r2SCAN predicts that NiCr2Se3S (space group Cm) has a m<sub>h</sub>* along the heaviest direction of 1.52 m_e, a VB1–VB2 splitting at the VBM of 0.08 eV, a smallest splitting between the lowest and next conduction bands near the conduction band minimum of 0.17 eV and a minimum energy spacing between the highest and second-highest valence bands near the band edge of 0.00 eV.
r2SCAN+rVV10 predicts that INTh (space group R-3m) (remark: or more) has a m<sub>h</sub>* along the heaviest direction of 50 m_e.
r2SCAN gives In<sub>2</sub>S<sub>2</sub>Se<sub>2</sub>Zn (space group C2) a m<sub>h</sub>* along the heaviest direction of 4.78 m_e, a VB1–VB2 splitting at the VBM of 0.20 eV, a smallest splitting between the lowest and next conduction bands near the conduction band minimum of 1.37 eV and a minimum energy spacing between the highest and second-highest valence bands near the band edge of 0.12 eV.
r2SCAN+rVV10 predicts that CdSb<sub>4</sub>Si<sub>2</sub>Zn (space group I-4) has a m<sub>h</sub>* along the heaviest direction of 0.33 m_e, a VB1–VB2 splitting at the VBM of 0.08 eV, a smallest splitting between the lowest and next conduction bands near the conduction band minimum of 0.33 eV, a minimum energy spacing between the highest and second-highest valence bands near the band edge of 0.02 eV, an energy separation between the CBM and the opposite-spin conduction band edge of 0.00 eV and a magnitude of the exchange splitting of the valence band edge of 0.00 eV.
r2SCAN predicts that Ga<sub>2</sub>O<sub>5</sub>Si (space group Pnnm) has a m<sub>h</sub>* along the heaviest direction of 15.5 m_e, a VB1–VB2 splitting at the VBM of 0.05 eV, a smallest splitting between the lowest and next conduction bands near the conduction band minimum of 2.31 eV, a minimum energy spacing between the highest and second-highest valence bands near the band edge of 0.00 eV, an energy separation between the CBM and the opposite-spin conduction band edge of 0.00 eV and a magnitude of the exchange splitting of the valence band edge of 0.00 eV.
r2SCAN+rVV10 gives Po<sub>4</sub>Sc<sub>2</sub>Sr (space group P2/c) a m<sub>h</sub>* along the heaviest direction of 1.16 m_e, a VB1–VB2 splitting at the VBM of 0.03 eV, a smallest splitting between the lowest and next conduction bands near the conduction band minimum of 0.00 eV and a minimum energy spacing between the highest and second-highest valence bands near the band edge of 0.01 eV.
r2SCAN gives TiSnO4 (space group Cmmm) a m<sub>h</sub>* along the heaviest direction of 2.127 m_e, a VB1–VB2 splitting at the VBM of 0.70 eV and an n-type N<sub>v</sub>*K* of 0.9.
r2SCAN+rVV10 gives Br<sub>6</sub>Cs<sub>2</sub>GePb (space group Fm-3m) a m<sub>h</sub>* along the heaviest direction of 0.12 m_e, a VB1–VB2 splitting at the VBM of 2.11 eV, a smallest splitting between the lowest and next conduction bands near the conduction band minimum of 0.00 eV and a minimum energy spacing between the highest and second-highest valence bands near the band edge of 2.02 eV.
r2SCAN+rVV10 predicts that Ag3Hg2Ga3Se8 (space group P2) has a m<sub>h</sub>* along the heaviest direction of 1.66 m_e, a VB1–VB2 splitting at the VBM of 0.16 eV, a smallest splitting between the lowest and next conduction bands near the conduction band minimum of 1.04 eV and a minimum energy spacing between the highest and second-highest valence bands near the band edge of 0.04 eV.
r2SCAN+rVV10 predicts that ISbSe (space group Pnma) has a m<sub>h</sub>* along the heaviest direction of 1.571 m_e, a VB1–VB2 splitting at the VBM of 0.09 eV and a limited electron density-of-states effective mass of 1.03 m_e.
r2SCAN predicts that Ca<sub>2</sub>ISb (space group I4<sub>1</sub>/amd) has a m<sub>h</sub>* along the heaviest direction of 1.39 m_e, a VB1–VB2 splitting at the VBM of 0.16 eV, a smallest splitting between the lowest and next conduction bands near the conduction band minimum of 0.00 eV, a minimum energy spacing between the highest and second-highest valence bands near the band edge of 0.00 eV and a maximum electron or hole effective mass over all directions (r2SCAN) of 1.39 m_e.
r2SCAN+rVV10 gives Hg2GeO4 (space group Fddd) a m<sub>h</sub>* along the heaviest direction of 3.71 m_e, a VB1–VB2 splitting at the VBM of 0.26 eV, a smallest splitting between the lowest and next conduction bands near the conduction band minimum of 2.86 eV, a minimum energy spacing between the highest and second-highest valence bands near the band edge of 0.00 eV, an energy separation between the CBM and the opposite-spin conduction band edge of 0.00 eV and a magnitude of the exchange splitting of the valence band edge of 0.00 eV.
r2SCAN+rVV10 predicts that CdCl2-type Cl<sub>2</sub>Mn has a m<sub>h</sub>* along the heaviest direction of 3.58 m_e, a VB1–VB2 splitting at the VBM of 0.00 eV, a smallest splitting between the lowest and next conduction bands near the conduction band minimum of 0.00 eV and a minimum energy spacing between the highest and second-highest valence bands near the band edge of 0.00 eV.
r2SCAN predicts that Cr<sub>4</sub>S<sub>3</sub>Se<sub>3</sub> (space group R3) has a m<sub>h</sub>* along the heaviest direction of 0.94 m_e, a VB1–VB2 splitting at the VBM of 0.10 eV, a smallest splitting between the lowest and next conduction bands near the conduction band minimum of 0.00 eV and a minimum energy spacing between the highest and second-highest valence bands near the band edge of 0.06 eV.
r2SCAN predicts that SrZnSi2O6 (space group C2/c) has a m<sub>h</sub>* along the heaviest direction of 10.28 m_e, a VB1–VB2 splitting at the VBM of 0.28 eV, a smallest splitting between the lowest and next conduction bands near the conduction band minimum of 2.46 eV, a minimum energy spacing between the highest and second-highest valence bands near the band edge of 0.01 eV, an energy separation between the CBM and the opposite-spin conduction band edge of 0.00 eV and a magnitude of the exchange splitting of the valence band edge of 0.00 eV.
r2SCAN+rVV10 predicts that CsGeIBr2 (space group P31) has a m<sub>h</sub>* along the heaviest direction of 0.19 m_e, a VB1–VB2 splitting at the VBM of 1.74 eV, a smallest splitting between the lowest and next conduction bands near the conduction band minimum of 0.18 eV, a minimum energy spacing between the highest and second-highest valence bands near the band edge of 1.62 eV, an energy separation between the CBM and the opposite-spin conduction band edge of 0.00 eV and a magnitude of the exchange splitting of the valence band edge of 0.00 eV.
r2SCAN gives S<sub>2</sub>SbTl (space group Pm) a m<sub>h</sub>* along the heaviest direction of 0.82 m_e, a VB1–VB2 splitting at the VBM of 0.93 eV, a smallest splitting between the lowest and next conduction bands near the conduction band minimum of 1.11 eV, a minimum energy spacing between the highest and second-highest valence bands near the band edge of 0.83 eV and a maximum electron or hole effective mass over all directions (r2SCAN) of 0.82 m_e.
r2SCAN gives IInO (space group Pmmn) a m<sub>h</sub>* along the heaviest direction of 44.42 m_e, a VB1–VB2 splitting at the VBM of 0.17 eV, a smallest splitting between the lowest and next conduction bands near the conduction band minimum of 2.09 eV, a minimum energy spacing between the highest and second-highest valence bands near the band edge of 0.00 eV, an energy separation between the CBM and the opposite-spin conduction band edge of 0.00 eV and a magnitude of the exchange splitting of the valence band edge of 0.00 eV.
r2SCAN+rVV10 gives AlPS<sub>4</sub> (space group I222) a m<sub>h</sub>* along the heaviest direction of 3.934 m_e and a VB1–VB2 splitting at the VBM of 0.99 eV.
r2SCAN+rVV10 gives Ag<sub>2</sub>Ba<sub>3</sub>Te<sub>4</sub> (space group Cm) (remark: or more) a m<sub>h</sub>* along the heaviest direction of 50 m_e.
r2SCAN+rVV10 gives AsCd (space group Pbca) a m<sub>h</sub>* along the heaviest direction of 0.67 m_e, a VB1–VB2 splitting at the VBM of 0.22 eV, a smallest splitting between the lowest and next conduction bands near the conduction band minimum of 0.46 eV, a minimum energy spacing between the highest and second-highest valence bands near the band edge of 0.00 eV, an average effective mass of the heavier carrier of 0.35 m_e and a contrast between electron and hole directions of 4.0.
r2SCAN gives BP (space group R3m) a m<sub>h</sub>* along the heaviest direction of 0.62 m_e, a VB1–VB2 splitting at the VBM of 0.00 eV and an n-type N<sub>v</sub>*K* of 10.8.
r2SCAN predicts that AgCuI<sub>2</sub> (space group P4/nmm) has a m<sub>h</sub>* along the heaviest direction of 6.79 m_e, a VB1–VB2 splitting at the VBM of 0.00 eV, a smallest splitting between the lowest and next conduction bands near the conduction band minimum of 1.64 eV, a minimum energy spacing between the highest and second-highest valence bands near the band edge of 0.00 eV and a mean in-plane m<sub>e</sub>* (r²SCAN) of 0.27 m_e.
r2SCAN gives O<sub>3</sub>PbZr (space group Amm2) a m<sub>h</sub>* along the heaviest direction of 1.02 m_e, a VB1–VB2 splitting at the VBM of 0.85 eV, a smallest splitting between the lowest and next conduction bands near the conduction band minimum of 1.06 eV and a minimum energy spacing between the highest and second-highest valence bands near the band edge of 0.75 eV.